Simulation summary

## MgI2 (P3m1), sheet, 1 layer
r2SCAN+D3(BJ) results
cleavage energy: 0.2 J/m2

## SrPt2Al (R-3m)
r2SCAN results
mean Bader basin volume (Sr): 17.1 Å³
mean Bader basin volume (Pt): 26.0 Å³
mean Bader basin volume (Al): 7.3 Å³